(BixIr1−x)2Te3 (x = 0.75) (space group R-3m), random alloy
functional: r²SCAN+rVV10
mixing enthalpy: 24.4 meV per atom
ΔH_mix/[x(1 − x)]: 0.325 eV per shared site
spin magnetisation per atom: 0.00 Bohr magnetons per atom
theoretical density: 8.14 g/cm³
relative volume of mixing ΔV_mix/V_Vegard: 2.0 %

HfxCr1−xSe2 (x = 0.952) (space group P-3m1), random alloy
functional: r²SCAN+rVV10
mixing enthalpy: 3.9 meV per atom
ΔH_mix/[x(1 − x)]: 0.258 eV per shared site
spin magnetisation per atom: 0.05 Bohr magnetons per atom
theoretical density: 7.34 g/cm³
relative volume of mixing ΔV_mix/V_Vegard: -0.2 %

MgTe1−xSex (x = 0.25) (space group P63mc), random alloy
functional: r²SCAN+rVV10
mixing enthalpy: 11.5 meV per atom
ΔH_mix/[x(1 − x)]: 0.123 eV per shared site
theoretical density: 3.69 g/cm³
relative volume of mixing ΔV_mix/V_Vegard: -0.2 %

ZrxTe1−xSe2 (x = 0.63) (space group P-3m1), random alloy
functional: r²SCAN+rVV10
mixing enthalpy: 12.4 meV per atom
ΔH_mix/[x(1 − x)]: 0.159 eV per shared site
theoretical density: 5.48 g/cm³
relative volume of mixing ΔV_mix/V_Vegard: 1.0 %

V0.25Nb1.75O5 (space group C2/c), random alloy
functional: r2SCAN meta-GGA
mixing enthalpy: 6.0 meV per atom
ΔH_mix/[x(1 − x)]: 0.192 eV per shared site
theoretical density: 5.11 g/cm³
relative volume of mixing ΔV_mix/V_Vegard: 0.3 %

(NixCo1−x)2GeO4 (x = 0.25) (space group Fd-3m), random alloy
functional: r²SCAN+U
mixing enthalpy: 1.4 meV per atom
ΔH_mix/[x(1 − x)]: 0.026 eV per shared site
spin magnetisation per atom: 0.79 Bohr magnetons per atom
theoretical density: 5.88 g/cm³
relative volume of mixing ΔV_mix/V_Vegard: 0.0 %

(GaxAl1−x)2O3 (x = 0.25) (space group R-3c), random alloy
functional: r2SCAN meta-GGA
mixing enthalpy: 9.0 meV per atom
ΔH_mix/[x(1 − x)]: 0.119 eV per shared site
theoretical density: 4.66 g/cm³
relative volume of mixing ΔV_mix/V_Vegard: 0.1 %

Al1−xRhx (x = 0.746) (space group Fm-3m), random alloy
functional: r2SCAN meta-GGA
mixing enthalpy: -451.2 meV per atom
ΔH_mix/[x(1 − x)]: -2.381 eV per shared site
theoretical density: 10.11 g/cm³
relative volume of mixing ΔV_mix/V_Vegard: -3.6 %

AlxB1−xP (x = 0.969) (space group F-43m), random alloy
functional: r2SCAN meta-GGA
mixing enthalpy: 20.8 meV per atom
ΔH_mix/[x(1 − x)]: 1.397 eV per shared site
theoretical density: 2.36 g/cm³
relative volume of mixing ΔV_mix/V_Vegard: 0.0 %

BxAl1−xN (x = 0.625) (space group P63/mmc), random alloy
functional: r²SCAN+rVV10
remark: The cell didn't keep the structure that is given, since its atoms lie 0.38 Å (rms) from their sites, so its values are those of a distorted form
mixing enthalpy: 257.8 meV per atom
ΔH_mix/[x(1 − x)]: 2.200 eV per shared site
theoretical density: 2.74 g/cm³
relative volume of mixing ΔV_mix/V_Vegard: -1.8 %

Sr2V0.25Cr0.75O4 (space group I4/mmm), random alloy
functional: r²SCAN+U
mixing enthalpy: -28.4 meV per atom
ΔH_mix/[x(1 − x)]: -1.060 eV per shared site
theoretical density: 5.28 g/cm³
relative volume of mixing ΔV_mix/V_Vegard: -0.4 %

Ge0.722Si2.278N4 (space group P63/m), random alloy
functional: r2SCAN meta-GGA
mixing enthalpy: 5.2 meV per atom
ΔH_mix/[x(1 − x)]: 0.066 eV per shared site
theoretical density: 3.78 g/cm³
relative volume of mixing ΔV_mix/V_Vegard: -0.1 %

Au0.746Pt0.254 (space group Fm-3m), random alloy
functional: r2SCAN meta-GGA
mixing enthalpy: 16.8 meV per atom
ΔH_mix/[x(1 − x)]: 0.089 eV per shared site
theoretical density: 19.32 g/cm³
relative volume of mixing ΔV_mix/V_Vegard: -0.3 %

InN1−xAsx (x = 0.021) (space group P63mc), random alloy
functional: r2SCAN meta-GGA
mixing enthalpy: 16.4 meV per atom
ΔH_mix/[x(1 − x)]: 1.613 eV per shared site
theoretical density: 6.84 g/cm³
relative volume of mixing ΔV_mix/V_Vegard: -0.1 %

MoC1−xPx (x = 0.767) (space group P-6m2), random alloy
functional: r2SCAN meta-GGA
mixing enthalpy: 120.8 meV per atom
ΔH_mix/[x(1 − x)]: 1.351 eV per shared site
theoretical density: 7.54 g/cm³
relative volume of mixing ΔV_mix/V_Vegard: 0.8 %